orthorhombic MgRhAuZn in Pmmm was studied in r2SCAN, where its electronic DOS at the Fermi energy equals 0.23 per eV per atom. An O(Sb) center in orthorhombic Sr2MgSb2 in Cmc2_1 (on the 4a site, fractional coordinates 0, 0.17, 0.74) was studied in r²SCAN+rVV10 with HSE06 band edges, where its emission linewidth at 300 K for hole capture by the 0 charge state equals 0.36 eV. In the lab, unstrained CaF2 (Fm-3m) shows a band gap of 11.92 eV. CaF2 in Fm-3m (-0.75% uniaxial strain along [111]) was studied in GW (G0W0 from r²SCAN), where its calculated VBM–CBM gap equals 10.84 eV. Within r²SCAN with HSE06 band edges, the Er5Si3/silicon (001) contact, with Sr segregation (remark: this method failed its lab check; 4f levels left out) is found to have a Schottky barrier to the conduction band of 0.36 eV and a Schottky barrier to the valence band of 0.76 eV.